DFT results

DFT (PBEsol) gives MoMnN2 [P63/mmc] (remark: not the ground state) a cell volume of 72.77 Å³ and a number of formula units Z of 2.
HISS predicts that Sn2Ag4S2Te3Se [P1] has a cell volume (12 atoms) of 350.6 Å³.
AM05 predicts that PbSiGe2 [P-4m2] has a cell volume of 105.0 Å³ and a number of atoms in the cell of 4.
r2SCAN meta-GGA gives PtNi7Si8 [P-1] a cell volume (Z = 2) of 394.9 Å³.
DFT-LDA gives Ni3Au3Mn2 [P-4m2] a cell volume (8 atoms) of 104.9 Å³.
PET-MAD-S 1.6 (machine-learned potential) gives HfO2 [P42/nmc] a cell volume (6 atoms) of 66.69 Å³.
r2SCAN meta-GGA predicts that Mg3TeO6 [R3] has a cell volume (hexagonal axes) of 317.4 Å³ and a number of formula units Z of 3.
DFT (PBEsol) predicts that ZnRe [Pm-3m] has a cell volume of 27.21 Å³, a number of formula units Z of 1 and a volume per atom of 13.61 Å³.